First-principles data

- Cs4OsH6 [Im-3m]: r2SCAN+rVV10 intraband plasma frequency 1.71 eV, root-mean-square Fermi velocity 2.82 ×10⁵ m/s, ρ0λ product 58.5 ×10⁻¹⁶ Ω m², transport spin polarization Pt -10 %
- rhombohedral Mg16Cr3S19 [#166]: HSE06 calculated minimum vertical gap between the valence and conduction bands 1.28 eV
- tetragonal WPd6Ga [#123]: r2SCAN absorption cross section per unit volume of a small sphere in water from 400 to 700 nm 9.3 μm²/μm³, absorption cross section per unit volume of a small sphere in water from 700 to 1350 nm 2.8 μm²/μm³
- tetragonal Zn3FeO4 [#123]: r2SCAN+U (remark: the magnetic order is undecided) max. atomic moment 3.43 μ_B, saturation magnetisation μ_0M_s 0.00 T
- orthorhombic KUNbO6 [#62]: r2SCAN first-neighbor distance r(U–O) 1.81 Å, first-neighbor distance r(Nb–O) 1.95 Å, first-neighbor distance r(K–O) 2.63 Å
- zirconium carbide (100)/MoSSe monolayer (Se side down): r2SCAN+rVV10 with HSE06 band edges (remark: this method failed a lab check: a barrier's change between two contacts, against spectra) Schottky barrier to the conduction band 0.47 eV, Schottky barrier to the valence band 1.477 eV
- YSc2In3Se6 [C2/m]: r2SCAN+rVV10 effective hole mass along the ab-plane normal 0.12 mₑ, hole effective mass along the a axis 0.40 mₑ, hole effective mass along the b axis 0.41 mₑ
- orthorhombic LaFeO3 [#74]: r2SCAN+U mean Bader charge on lanthanum atoms 2.15 e, mean Bader charge on iron atoms 1.89 e, mean Bader charge on oxygen atoms -1.35 e
- monoclinic Cs3BAs2 [#15], holes: r2SCAN with spin–orbit coupling maximum S²σ/τ at room temperature 7.3 ×10¹⁰ W/(m K² s), maximum S²σ/τ at 600 K 8.3 ×10¹⁰ W/(m K² s), maximum S²σ/τ at 900 K 9.5 ×10¹⁰ W/(m K² s)
- monoclinic C26H39Cl2DyN2O4 [#5]: r2SCAN+rVV10 first-neighbor distance r(H–C) 1.08 Å, first-neighbor distance r(N–C) 1.30 Å, first-neighbor distance r(C–O) 1.34 Å, shortest C–C bond length 1.39 Å, first-neighbor distance r(Dy–C) 2.41 Å, first-neighbor distance r(Dy–Cl) 2.61 Å
- orthorhombic Al5P2Bi3 [#44]: HSE06 calculated bandgap energy 0.5 eV
- La3AuAl3Sn2 [P-62m]: r2SCAN C11 76.2 GPa, C12 60.3 GPa, C13 49.9 GPa, C33 130 GPa, C44 58.6 GPa
- rhombohedral La2GeI2 [#166], magnesium replacing lanthanum, in the growth that favours it most: r2SCAN+rVV10 with HSE06 band edges (remark: further charges may be stable) formation energy E_f of the defect with charge -1 for a Fermi level at the top of the valence band 1.68 eV
- ScCo2Si2 [I4/mmm]: r2SCAN average QTAIM atomic volume of Sc 10.7 Å³, average QTAIM atomic volume of Co 13.7 Å³, average QTAIM atomic volume of Si 14.5 Å³
- orthorhombic SbAl4PAs4 [#44], at 4 GPa: PET-OMAD-S (machine-learned potential) mean atomic volume 23 Å^3/atom
- BaLa2MgRu [P4/mmm]: r2SCAN first-neighbor distance r(La–Ru) 2.73 Å, first-neighbor distance r(Mg–Ru) 2.83 Å, first-neighbor distance r(Ba–Mg) 3.86 Å
- rhombohedral YInSe3 [#160]: r2SCAN+rVV10 C11 81.3 GPa, C12 28.1 GPa, C13 17.6 GPa, C33 47.7 GPa, C44 13.1 GPa, C14 5.5 GPa
- orthorhombic HfZr2N4 [#63]: r2SCAN density 8.14 g/cc, energy relative to competing phases 59 meV/atom, atomization energy per atom 7.04 eV/atom
- Y3Sc2Ga3O12 [Ia-3d], at 600 K: r2SCAN lattice thermal conductivity κL 2.9 W/(m K), lattice thermal conductivity κ_pure of isotopically pure material 3.3 W/(m K), lattice thermal conductivity at a grain size of 100 nm 2.5 W/(m K), phonon thermal diffusivity 0.92 mm²/s, volumetric heat capacity at constant volume 3.16 MJ/(m³ K), heat-capacity-weighted mean anharmonic linewidth relative to frequency (%) 4.1
- C4O2Se4 [P21/c], at 1.5 GPa: PET-OMAD-S+D3(BJ) (machine-learned potential) (remark: doubtful: it relaxed to a cell whose proportions differ from the given one's by over 8%) mean atomic volume 16 Å^3/atom
- monoclinic Na4LiOsO6 [#12], 189Os Mössbauer spectrum: r2SCAN Os isomer shift relative to a ¹⁸⁹Ir source -1.92 mm/s
- stetindite (CeSiO4): HSE06 calculated minimum vertical gap between the valence and conduction bands 3.23 eV
- P-4m2 AlInP2(112) [zincblende (110)] on P-4m2 AlGaAs2(112) [zincblende (110)], fit 2: r2SCAN+rVV10 with dielectric-dependent hybrid r2SCAN band edges (remark: not checked against measurements) valence band offset ΔEv (positive if lower in AlGaAs2) -0.42 eV, conduction band offset ΔEc (positive if lower in AlGaAs2) 0.09 eV
- trigonal Cs3La(AsO4)2 [#164]: r2SCAN average QTAIM atomic volume of Cs 35.0 Å³, average QTAIM atomic volume of La 18.9 Å³, average QTAIM atomic volume of As 7.7 Å³, average QTAIM atomic volume of O 18.0 Å³
- cubic GdRh4Cd [#216]: r2SCAN calculated bandgap energy 0.0 eV
- NaFe4In2SbO12 [P21/c], (010) surface: r2SCAN+U surface energy σ 1.2 J/m^2
- cubic antiperovskite K3AuO, holes: r2SCAN with spin–orbit coupling (remark: The undoped crystal's own electrons and holes change the coefficient by 10 μV/K or more up to 10¹⁹ per cm³ at 600 K and up to 10²⁰ at 900 K, and the second set's often at heavier doping and lower temperature too. Those values, of which some even have their sign reversed, hang on the gap, and on giving electrons and holes the same relaxation time. r2SCAN usually makes a gap too narrow. HSE06 gives these bands a gap of 1.39 eV) maximum S²σ/τ at room temperature 51 ×10¹⁰ W/(m K² s), maximum S²σ/τ at 600 K 80 ×10¹⁰ W/(m K² s), maximum S²σ/τ at 900 K 91 ×10¹⁰ W/(m K² s)
- monoclinic Pb2ZrTiO6 [#8], nitrogen replacing oxygen (next to 2 Zr), 1 in 18: AM05 total spin magnetic moment of the cell 1 μ_B, maximum site-projected spin moment 0.714 μ_B
- tetragonal Cs2MgBr2Cl2 [#139]: r2SCAN calculated bandgap energy 5.0 eV
- monoclinic GdCBr [#12]: r2SCAN+rVV10 volume dependence of the magnetic moment, ∂ln m/∂ln V 0.02, bulk modulus 30.2 GPa
- cubic Ba4InPu3O12 [#229]: HSE06 calculated bandgap Eg for a single spin orientation 5.36 eV
- silver(100) [Fm-3m]/ruthenium dioxide (110) [P42/mnm] junction: r2SCAN+rVV10 W_sep 1.43 J/m^2, shortest distance across the interface 2.09 Å, work function of Ag minus that of RuO2 -1.23 eV